Computed values

## tetragonal Ba1 Ca1 O12 Pb2 Sn4 in P4/mmm
GGA-PBEsol results
unit cell volume: 270.7 Å³
number of formula units Z: 1

## monoclinic Ba1 Sn2 Sr1 Te4 in P2/m
GGA-PBEsol results
unit-cell volume: 282.4 Å³
number of atoms in the cell: 8

## trigonal Ca1 Ge1 N1 in P3̄m1
r²SCAN results
unit-cell volume (Z = 2): 109.6 Å³

## NbPd in P4/mmm
LDA results
unit cell volume (Z = 1): 31.11 Å³

## Ag7Ni2 in I4/mmm
PET-OMat-S (machine-learned potential) results
cell volume V: 290.2 Å³
number of formula units Z: 2
volume per atom: 16.12 Å³

## tetragonal Ba7 Mn16 P16 in P4/mmm
r²SCAN results
unit cell volume: 842.8 Å³
number of atoms in the cell: 39
volume per atom: 21.61 Å³

## rhombohedral indium monosulfide (InS) in R3̄m
r2SCAN+D3(BJ) results
cell volume (hexagonal axes): 317.9 Å³
number of formula units Z: 6

## rhombohedral Al1 In1 O6 Zn3 in R3m
r²SCAN results
cell volume (hexagonal axes): 379.0 Å³
number of atoms in the cell: 33

## cubic ordered ZnTe₀.₇₅Se₀.₂₅ in P4̄3m
r2SCAN+rVV10 results
unit cell volume: 213.2 Å³
number of atoms in the cell: 8

## tetragonal Ge1 S1 Th1 in I4/mmm
r2SCAN+rVV10 results
volume of the conventional unit cell: 267.2 Å³
number of formula units Z: 4

## orthorhombic Pd1 Sn3 in Cmce
r²SCAN results
unit cell volume (Z = 8): 734.7 Å³

## rhombohedral Cd3 Hg2 S3 Te2 in R3m
GGA-PBEsol results
unit-cell volume (hexagonal axes): 854.3 Å³
number of formula units Z: 3